Simulation summary

CaLaO2(O2) [Cm] was studied in r2SCAN, where its C<sub>V</sub>,m at 50 K equals 25.8 J/(mol K), its C<sub>V</sub>,m at 100 K equals 66.0 J/(mol K), its C<sub>V</sub>,m at 200 K equals 109.2 J/(mol K), its C<sub>V</sub>,m at 298 K equals 125.4 J/(mol K), its C<sub>V</sub>,m at 600 K equals 141.6 J/(mol K) and its C<sub>V</sub>,m at 1000 K equals 146.4 J/(mol K).
Mg3ZnO4 [Cm] was studied in r2SCAN, where its C<sub>V</sub>,m at 50 K equals 14.4 J/(mol K), its C<sub>V</sub>,m at 100 K equals 48.0 J/(mol K), its C<sub>V</sub>,m at 200 K equals 111.2 J/(mol K), its C<sub>V</sub>,m at 298 K equals 148.0 J/(mol K), its C<sub>V</sub>,m at 600 K equals 184.0 J/(mol K) and its C<sub>V</sub>,m at 1000 K equals 193.6 J/(mol K).
Within r2SCAN, Bi<sub>2</sub>(SO<sub>4</sub>)<sub>3</sub> (bismuth sulfate) [C2/c] is found to have a C<sub>V</sub>,m at 50 K of 76 J/(mol K), a C<sub>V</sub>,m at 100 K of 146 J/(mol K), a C<sub>V</sub>,m at 200 K of 226 J/(mol K), a C<sub>V</sub>,m at 298 K of 279 J/(mol K), a C<sub>V</sub>,m at 600 K of 366 J/(mol K) and a C<sub>V</sub>,m at 1000 K of 400 J/(mol K).
Ge<sub>7</sub>P<sub>12</sub>Sr [R-3] was studied in r2SCAN, where its C<sub>V</sub>,m at 50 K equals 102 J/(mol K), its C<sub>V</sub>,m at 100 K equals 230 J/(mol K), its C<sub>V</sub>,m at 200 K equals 378 J/(mol K), its C<sub>V</sub>,m at 298 K equals 436 J/(mol K), its C<sub>V</sub>,m at 600 K equals 482 J/(mol K) and its C<sub>V</sub>,m at 1000 K equals 492 J/(mol K).
CuMnP<sub>2</sub>S<sub>6</sub> [C2] was studied in r2SCAN+rVV10, where its C<sub>V</sub>,m at 50 K equals 55 J/(mol K), its C<sub>V</sub>,m at 100 K equals 121 J/(mol K), its C<sub>V</sub>,m at 200 K equals 187 J/(mol K), its C<sub>V</sub>,m at 298 K equals 214 J/(mol K), its C<sub>V</sub>,m at 600 K equals 239 J/(mol K) and its C<sub>V</sub>,m at 1000 K equals 246 J/(mol K).
CoO<sub>10</sub>P<sub>2</sub>V<sub>2</sub> [P2<sub>1</sub>/c] was studied in r2SCAN+U, where its C<sub>V</sub>,m at 50 K equals 26 J/(mol K), its C<sub>V</sub>,m at 100 K equals 90 J/(mol K), its C<sub>V</sub>,m at 200 K equals 189 J/(mol K), its C<sub>V</sub>,m at 298 K equals 246 J/(mol K), its C<sub>V</sub>,m at 600 K equals 326 J/(mol K) and its C<sub>V</sub>,m at 1000 K equals 354 J/(mol K).
Within r2SCAN+rVV10, CuCdCl<sub>4</sub>·4H<sub>2</sub>O [P-1] is found to have a C<sub>V</sub>,m at 50 K of 74 J/(mol K), a C<sub>V</sub>,m at 100 K of 155 J/(mol K), a C<sub>V</sub>,m at 200 K of 234 J/(mol K), a C<sub>V</sub>,m at 298 K of 275 J/(mol K), a C<sub>V</sub>,m at 600 K of 335 J/(mol K) and a C<sub>V</sub>,m at 1000 K of 373 J/(mol K).
Ca<sub>2</sub>Sb [I4/mmm] was studied in r2SCAN+rVV10, where its C<sub>V</sub>,m at 50 K equals 29.1 J/(mol K), its C<sub>V</sub>,m at 100 K equals 55.2 J/(mol K), its C<sub>V</sub>,m at 200 K equals 68.7 J/(mol K), its C<sub>V</sub>,m at 298 K equals 72.0 J/(mol K), its C<sub>V</sub>,m at 600 K equals 74.1 J/(mol K) and its C<sub>V</sub>,m at 1000 K equals 74.7 J/(mol K).